DFT results

[DFT-r2SCAN] Ca3RuN3 (space group Cmcm): energy above the hull (EAH) = 0.0 meV/atom, cohesive energy per atom = 4.72 eV per atom, mass per unit volume = 4.00 g/cm³
[r2SCAN+rVV10] C5H9NO2 (space group P212121): energy above the hull (EAH) = 113 meV/atom, cohesive energy per atom = 4.51 eV per atom, mass per unit volume = 1.47 g/cm³
[DFT-r2SCAN] LaPbO2Cl (space group P21/m): energy above the hull (EAH) = 24 meV/atom, cohesive energy per atom = 5.33 eV per atom, mass per unit volume = 6.05 g/cm³, formation enthalpy with spin-orbit coupling = -2.529 eV per atom
[DFT-r2SCAN] CuMgH3 (space group Ama2): energy above the hull (EAH) = 53 meV/atom, cohesive energy per atom = 2.63 eV per atom, mass per unit volume = 3.15 g/cm³
[DFT-r2SCAN] VCs3F8 (space group P63mc): energy above the hull (EAH) = 28 meV/atom, cohesive energy per atom = 4.14 eV per atom, mass per unit volume = 4.02 g/cm³
[r2SCAN+rVV10] Tl5NaI6 (space group C2/m): energy above the hull (EAH) = 22 meV/atom, cohesive energy per atom = 2.63 eV per atom, mass per unit volume = 6.18 g/cm³, formation enthalpy with spin-orbit coupling = -0.755 eV per atom
[DFT-r2SCAN] LiNpSeS (space group R3m): energy above the hull (EAH) = 32 meV/atom, cohesive energy per atom = 4.68 eV per atom, mass per unit volume = 6.34 g/cm³
[r2SCAN+rVV10] C12H11BrN2O (space group P-1): energy above the hull (EAH) = 235 meV/atom, cohesive energy per atom = 4.99 eV per atom, mass per unit volume = 1.72 g/cm³
[r2SCAN+rVV10] PbN2Br2 (space group C2/m): energy above the hull (EAH) = 37 meV/atom, cohesive energy per atom = 3.75 eV per atom, mass per unit volume = 4.23 g/cm³, formation enthalpy with spin-orbit coupling = -0.558 eV per atom
[DFT-r2SCAN] WMgYNaO6 (space group P21): energy above the hull (EAH) = 0.0 meV/atom, cohesive energy per atom = 6.11 eV per atom, mass per unit volume = 6.05 g/cm³, formation enthalpy with spin-orbit coupling = -2.916 eV per atom
[DFT-r2SCAN] La3WO9B (space group P63): energy above the hull (EAH) = 0.0 meV/atom, cohesive energy per atom = 7.00 eV per atom, mass per unit volume = 6.60 g/cm³, formation enthalpy with spin-orbit coupling = -3.312 eV per atom
[DFT-r2SCAN] AgCaBaF7 (space group P21/c): energy above the hull (EAH) = 48 meV/atom, cohesive energy per atom = 4.30 eV per atom, mass per unit volume = 4.64 g/cm³
[r2SCAN+rVV10] C14H14N4O7 (space group P21): energy above the hull (EAH) = 372 meV/atom, cohesive energy per atom = 4.85 eV per atom, mass per unit volume = 1.58 g/cm³
[DFT-r2SCAN] CrBeSm3S7 (space group P63) (remark: 4f levels left out): energy above the hull (EAH) = 34 meV/atom, mass per unit volume = 4.91 g/cm³, total mag. moment w/o 4f contribution = 0.00 μB per formula unit
[r2SCAN+U+rVV10] VErCsBr6 (space group P312) (remark: 4f levels left out): energy above the hull (EAH) = 46 meV/atom, mass per unit volume = 4.07 g/cm³, total mag. moment w/o 4f contribution = 3 μB per formula unit
[r2SCAN+U] CeBaCl5 (space group C2/c): energy above the hull (EAH) = 3 meV/atom, mass per unit volume = 3.94 g/cm³
[DFT-r2SCAN] Rb2PtC4N4 (space group Imma): energy above the hull (EAH) = 0.0 meV/atom, cohesive energy per atom = 5.43 eV per atom, mass per unit volume = 3.36 g/cm³, formation enthalpy with spin-orbit coupling = -0.267 eV per atom
[r2SCAN+U] Ce2Ta2O7Cl2 (space group C2/m): energy above the hull (EAH) = 0.0 meV/atom, mass per unit volume = 7.05 g/cm³
[r2SCAN+rVV10] SnK2S4 (space group C2/m): energy above the hull (EAH) = 53 meV/atom, cohesive energy per atom = 3.42 eV per atom, mass per unit volume = 2.67 g/cm³, formation enthalpy with spin-orbit coupling = -0.898 eV per atom
[r2SCAN+rVV10] C12H28BrN (space group I-4): energy above the hull (EAH) = 76 meV/atom, cohesive energy per atom = 4.10 eV per atom, mass per unit volume = 1.29 g/cm³
[r2SCAN+rVV10] C4H5N9Zn (space group P21/c): energy above the hull (EAH) = 242 meV/atom, cohesive energy per atom = 4.55 eV per atom, mass per unit volume = 1.97 g/cm³
[r2SCAN+rVV10] NbOCl2 (space group C2): energy above the hull (EAH) = 0.0 meV/atom, cohesive energy per atom = 5.19 eV per atom, mass per unit volume = 3.71 g/cm³
[r2SCAN+U+rVV10] MnLiI3 (space group C2/m): energy above the hull (EAH) = 57 meV/atom, mass per unit volume = 4.13 g/cm³, formation enthalpy with spin-orbit coupling = -0.982 eV per atom
[r2SCAN+rVV10] C13H18F3NO4 (space group P21): energy above the hull (EAH) = 271 meV/atom, cohesive energy per atom = 4.56 eV per atom, mass per unit volume = 1.55 g/cm³